First-principles data

Formula & Symmetry & Case & Functional & Remark & Result \\
\hline
non-crystalline SiO$_x$N$_y$ (O:N = 24:76) & - & - & r2SCAN+rVV10 & a learned potential made the glass & mean Born charge of N -2.35 e; mean Born charge of O -1.98 e; mean Born charge of Si 3.28 e \\
Mg3Hg2Se5 & I-4m2 & (100) surface, ending in Mg3Hg2Se5 over Mg3Hg2Se5, from the bulk band edges & r2SCAN+rVV10 & - & surface EA 4.8 eV \\
Cs3Tb2Br9 & R-3c & - & HSE06 & 4f levels left out & calculated band gap E$_g$ 5.1 eV \\
CoFCl & P2$_1$/m, No. 11 & freestanding sheet, 2 monolayers & rVV10 & - & energy of cleavage 0.3 J/m^2 \\
amorphous TiO$_2$/SiGe & - & - & r2SCAN with hybrid band edges & a learned potential made the glass; this method failed its lab check & hole injection barrier 3.253 eV \\
Ba$_2$Cu$_2$PtO$_6$ & R$\bar{3}$m, No. 166 & - & r²SCAN & has imaginary modes; without LO-TO splitting & top zone-centre optical mode 690 1/cm \\
In$_{0.9375}$Ga$_{0.0625}$P–AlAs heterointerface (substrate: In$_{0.9375}$Ga$_{0.0625}$P(001)) & - & - & HSE06 + SOC & - & CBO (AlAs − In$_{0.9375}$Ga$_{0.0625}$P) 0.323 eV; VBO (In$_{0.9375}$Ga$_{0.0625}$P − AlAs) -0.052 eV; calculated energy gap of In$_{0.9375}$Ga$_{0.0625}$P 1.412 eV; calculated energy gap of AlAs 1.683 eV \\
VWMo & Cm, No. 8 & - & r²SCAN & - & V–Mo nearest-neighbor distance 2.66 Å; V–W nearest-neighbor distance 2.66 Å; W–Mo nearest-neighbor distance 2.66 Å \\
Cd$_2$SeTe (110)/ScRu interface & - & - & r²SCAN & - & specific interfacial energy -0.84 J/m^2 \\
GaAl$_{11}$ & P6/mmm, No. 191 & - & r²SCAN & - & lightness (L*) 98; colour parameter a* 0.00; colour coordinate b* 0.00; C* (CIELAB color) 0.00 \\
CeHg$_3$Se$_2$F$_6$ & C2/m, No. 12 & - & r2SCAN+rVV10 & - & formation enthalpy -2.2 eV/atom \\
NbHfTaC$_3$ & Imm2, No. 44 & same cell size and shape as VHfTaC$_3$ & PBEsol & - & N(E) within ~0.2 eV of E$_F$ 0.276 states/eV per atom; intraband plasma frequency ω$_p$ (isotropic average) 6.590 eV; direction-averaged ρλ 9.263 10⁻¹⁶ Ω m² \\
Cm$_3$CoAl$_3$Ge$_2$ & P$\bar{6}$2m, No. 189 & - & r²SCAN & - & interband part of Im ε(ω) at a photon energy of 3 eV 21; interband part of Im ε(ω) at a photon energy of 5 eV 10 \\
C$_{16}$H$_{16}$N$_2$OS & P$\bar{1}$, No. 2 & - & HSE06 & - & calculated smallest valence-to-conduction band separation at the same k-point 3.42 eV; calculated SOC-corrected band gap 3.28 eV \\
amorphous Zn$_{0.6}$Sc$_{0.4}$O$_{1.03}$N$_{0.11}$/GaN & - & - & r²SCAN & a learned potential made the glass & density of the insulating layer 4.645 g/cc; insulator's high-frequency relative permittivity ε$_∞$ 4.348 \\
ZnCN$_2$ & R$\bar{3}$m, No. 166 & - & r²SCAN & - & hole effective mass in the ab plane 1.1 m_e; effective mass of holes in the c direction 0.61 m_e \\
SrMn(BO$_3$)$_2$ & R$\bar{3}$, No. 148 & - & r2SCAN+U & - & V/N 11 Å³ per atom \\
Ag$_7$Sn & P$\bar{6}$m2, No. 187 & - & r2SCAN+rVV10, from the optical spectrum & - & free-carrier plasma frequency ω$_p$ 6.11 eV \\
TlNiInCl$_6$ & P312, No. 149 & - & r2SCAN+U+rVV10 & - & ab-plane effective electron mass 13 m_e; electron effective mass along the c axis 9.5 m_e \\
C4H8Br4O2Sn & Pbcn & - & r2SCAN+rVV10 & - & density of states effective mass for electrons 1.1 m_e; 300 K effective density of conduction-band states N$_C$ 2.9e+19 per cm³; E$_{CB2}$ − E$_{CB1}$ 0.00 eV; hole effective mass 4.3 m_e; hole density-of-states effective mass 9.4 m_e; N$_v$ at 300 K 7.3e+20 per cm³ \\
trigonal Rb$_2$GeF$_6$ & - & for T = 300 K & r²SCAN & - & lattice contribution to the thermal conductivity along a within one grain of size 100 nm 1.2 W/m-K; lattice thermal conductivity along the b axis within a single 100 nm grain 1.2 W/m-K; phonon thermal conductivity in the c direction inside one 100 nm grain 0.97 W/m-K \\
Cs$_2$KI$_3$ & P$\bar{3}$m1, No. 164 & - & r2SCAN+rVV10 & - & bulk elastic modulus 12 GPa \\
Ti2OF5 & P3221 & - & r2SCAN+U shifted to the HSE06 gap & - & long-wavelength refractive index 2.09; optical permittivity ε$_{opt}$ 4.35; refractive index at a wavelength of 589 nm 1.89; double refraction at long wavelengths 0.063; refractive-index anisotropy at 589 nm 0.239; lowest photon energy with direct absorption coefficient α$_{dir}$ ≥ 1 μm⁻¹ 1.60 eV \\
MgAg$_4$Ga$_2$ & I4/mmm, No. 139 & - & r²SCAN & - & interband part of Im ε(ω) at a photon energy of 3 eV 4.8; interband part of Im ε(ω) at a photon energy of 5 eV 3.1 \\
Ir (001)/ilmenite-type ZnTiO$_3$ (10$\bar{1}$4) interface & - & - & r2SCAN+rVV10 & - & interfacial spacing d 1.52 Å \\
Sr$_2$Pd$_3$Au & R$\bar{3}$m, No. 166 & - & r²SCAN & - & reflectance at 450 nm 49 %; reflectance at 550 nm 59 %; reflectance at 633 nm 58 %; reflectance at 650 nm 57 % \\
La$_3$BeScS$_7$ & P6$_3$, No. 173 & - & r²SCAN & - & elastic tensor component C$_{11}$ 106 GPa; elastic tensor component C$_{12}$ 34.5 GPa; elastic tensor component C$_{13}$ 37.3 GPa; elastic tensor component C$_{33}$ 85.1 GPa; elastic tensor component C$_{44}$ 32.5 GPa \\
WP$_2$O$_7$ & P2$_1$, No. 4 & - & r2SCAN+U & - & elastic tensor component C$_{44}$ 77.8 GPa; elastic tensor component C$_{55}$ 25.6 GPa; elastic tensor component C$_{66}$ 70.1 GPa; elastic tensor component C$_{15}$ -14.9 GPa; elastic tensor component C$_{25}$ -33.6 GPa; elastic tensor component C$_{35}$ -18.3 GPa \\
CoC$_2$N$_2$S$_2$ & C2/m, No. 12 & at 1 GPa & PBEsol+DMFT & - & largest paramagnetic-state d-shell local moment at long times 2.766 Bohr magnetons; largest instantaneous d-shell moment m$_{inst}$ 2.825 Bohr magnetons \\
Fe5Pd & Cmmm & - & r²SCAN & - & Fe 3d partial density of states at the Fermi level per eV per Fe atom 0.50; Pd 4d partial density of states at the Fermi level per eV per Pd atom 0.26 \\
CrCoSi(001) & Pnma, No. 62 & terminated by Cr over Si, from the bulk band edges & HSE06 & - & surface EA 3.6 eV \\
Ba$_2$LaThO$_6$ & P2$_1$/c, No. 14 & - & HSE06 & - & largest unsigned sphere-projected magnetic moment among oxygen sites 0.16 Bohr magnetons \\